First-principles data

## beta-Ga2Se3 in Cc, on the r2SCAN structure
PBE0 results
calculated band gap: 2.75 eV
lab value: band gap 1.96 eV (β, 300 K, indirect, electroabsorption)

## orthorhombic NS3Y3 in Pnma
r²SCAN results
electron mass (along b): 0.28 m_e
electron mass (along c): 0.96 m_e
electron mass (along a): 1.3 m_e

## In substituting for Al or Ga at the Al0.25Ga0.75As/GaAs(001) interface, 1.56 x 10^14 cm^-2
r²SCAN results
energy relative to the main interface site (in place of Ga, in the interior of Al0.25Ga0.75As): 0.00 eV
energy relative to the main interface site (in place of Al, in the interior of Al0.25Ga0.75As): 0.04 eV

## a-Al-Si-O-N (cation ratio Al:Si = 70:30, N/(N+O) = 0.39)
r²SCAN results
remark: a learned potential made the glass
static dielectric constant: 8.625

## triclinic C22H24S2 in P-1
r²SCAN+rVV10 results
energy above hull: 94 meV/atom
cohesive energy: 4.90 eV/atom
density: 1.35 g/cm³

## NbS2 contact to PbI2 monolayer
r²SCAN+rVV10 with HSE06 band edges results
remark: this method failed a lab check: a barrier's change between two contacts, against spectra
electron barrier: 1.91 eV
hole barrier: 0.675 eV

## cubic Ga16Pt7Ti6 in Fm-3m
r²SCAN results
interband ε2 (0.5 eV): 57
interband ε2 (0.75 eV): 49
interband ε2 (1 eV): 32
interband ε2 (1.25 eV): 24
interband ε2 (1.5 eV): 24
interband ε2 (2 eV): 30

## tetragonal Pt3Ru4 in I4/mmm
r²SCAN results
states at Fermi level with spin-orbit coupling: 0.77 per eV per atom
cohesive energy with spin-orbit coupling: 5.72 eV/atom

## monoclinic Al2Ba2S5 in C2/c
r²SCAN results
r2SCAN gap without the coupling: 3.68 eV

## orthorhombic Au3PtY2 in Pmm2
r²SCAN results
unscreened plasma energy of free electrons: 4.98 eV
least unscreened plasma energy over polarisations: 4.00 eV
lowest plasmon: 11.30 eV
plasmonic quality −ε1/ε2 at 633 nm: 0.55
sunlight absorbed by an opaque piece: 40 %
daylight through a 10 nm film: 46 %

## orthorhombic B12C2Mg in Imma, N(C)
r²SCAN with HSE06 band edges results
unpaired electrons (charge +1): 0.00
unpaired electrons (charge 0): 1
unpaired electrons (charge -1): 0.00

## cubic holmium dihydride(110) surface, HoH2-terminated, with HoH2 beneath
r²SCAN results
work function: 1.76 eV